Calculated properties

Within r2SCAN meta-GGA, TiFe (Pm-3m) (partner: Cu(001), face: (2 1 1)) is found to have a W_adh with Cu(001) (DFT, r²SCAN) of 3.38 J/m², a r2SCAN wetting ratio with Cu(001) of 0.969 and a r²SCAN-calculated excess energy per unit area of the interface with Cu(001) of 1.56 J/m².